DFT results

Calculations on Ni2Pt3Zn4 (space group No. 12) with DFT (r2SCAN) yield a volume of the conventional unit cell of 240.5 Å³ and a number of atoms in the cell of 18.